Simulation summary

formula & space group & method & V/N [A^3/atom] \\
\hline
SnCr$_2$ZnO$_6$ & R3 & r2SCAN+U & 10.5 \\